At the r2SCAN level, MgB (space group Cmcm) shows a total spin moment of 0.00 μB/formula unit.
According to PBEsol, Hg2Mn3MgTe6 (space group C2, No. 5) (remark: another spin order may be lower) has a total magnetic moment per formula unit of 14.91 μB.
According to r²SCAN+rVV10, HgBiAgI6 (space group P312, No. 149) has a magnetic moment of 0.00 μB per formula unit.
At the r2SCAN level, PtLa2Ge3 (space group P-3m1, No. 164) shows a total spin moment of 0.00 μB/formula unit.
At the r2SCAN level, Al2Ba3Ge3 (space group Cmcm, No. 63) shows a total magnetic moment of 0.00 μB per formula unit.
At the r²SCAN+rVV10 level, Sc2GeSe4 (space group R-3m, No. 166) shows a magnetic moment per formula unit of 0.00 μB.
At the r2SCAN level, TaKTe2 (space group P6_3/mmc, No. 194) shows a net moment of 0.00 μB/formula unit.
At the PBE level, OsLiO4 (space group I-4, No. 82) shows a net moment of 1.00 μB/formula unit.
According to HSE06, stannite Cu2ZnGeS4 (space group I-42m) has a magnetic moment per formula unit of 0.00 μB.
According to PBEsol, Fe5Sb2As2 (space group Imm2, No. 44) (remark: another spin order may be lower) has a total magnetization of 7.26 μB per formula unit.
At the r2SCAN level, FeMg3H6 (space group P6_3/mmc, No. 194) shows a magnetic moment per formula unit of 0.00 μB.
According to PBEsol+SOC, GaCo2Ge (space group Fm-3m, No. 225) has a net moment per formula unit of 1.22 μB.
According to r2SCAN, rocksalt CaSe (space group Fm-3m, No. 225) has a magnetic moment of 0.00 μB/formula unit.
At the r2SCAN level, SrBaI3 (space group Cmc2_1, No. 36) shows a magnetic moment per formula unit of 0.00 μB.
At the r²SCAN+rVV10 level, GaLi2BS4 (space group I-4, No. 82) shows a total spin moment of 0.00 μB/formula unit.
At the r2SCAN level, MgGa2GeN4 (space group I-42m) shows a total spin moment per formula unit of 0.00 μB.
According to PBEsol+U, NiSeO3 (space group Pnma) (remark: not the ground state) has a total magnetic moment of 2.0 μB per formula unit.
At the r²SCAN+U level, TcMnBr6 (space group P-31m, No. 162) (remark: the magnetic order is undecided) shows a net magnetic moment of 2.0 μB/formula unit.
According to HISS, CrInCs2I3Cl3 (space group Fmm2, No. 42) (remark: another spin order may be lower) has a total spin moment per formula unit of 3.0 μB.
According to TASK, MnN2O2 (space group P-3m1, No. 164) (remark: another spin order may be lower) has a total magnetic moment of 3.0 μB/formula unit.
At the r2SCAN level, Sr3O6P (space group Cmc2_1, No. 36) shows a total magnetization of 0.00 μB per formula unit.
According to r²SCAN+rVV10, PtZrSe4 (space group P2/c) has a total spin moment of 0.00 μB/formula unit.
At the r2SCAN level, Bi2NbTi5 (space group P-4m2, No. 115) shows a net magnetic moment of 4.47 μB/formula unit.
At the PBEsol level, LiCr2B6 (space group P6/mmm) shows a total magnetic moment per formula unit of 0.00 μB.
At the optB86b-vdW level, Os2Sc (space group P6_3/mmc, No. 194) shows a net moment m per formula unit of 0.00 Bohr magnetons.
According to LDA, CuSr2N2O8 (space group C2/m, No. 12) has a total spin moment of 0.00 μB per formula unit.
At the PBEsol level, PdRuSrAs2 (space group I-4m2, No. 119) shows a magnetic moment per formula unit of 0.00 μB.
At the r²SCAN+rVV10 level, RuCrCa2O6 (space group P2_1/c, No. 14) shows a magnetic moment per formula unit of 0.00 μB.
According to PBE+U, L21 InAg2Tm (remark: other calculations of this phase find no net moment) has a magnetic moment per formula unit of 1.41 μB.
According to r2SCAN, WTi3B4 (space group Pmmm, No. 47) has a total magnetic moment of 0.00 μB per formula unit.
At the HISS level, Np2KSe6 (space group Immm, No. 71) (remark: another spin order may be lower) shows a total magnetic moment per formula unit of 6.00 μB.
According to r²SCAN+rVV10, Co2SrGe2 (space group I4/mmm, No. 139) has a magnetic moment per formula unit of 0.00 μB.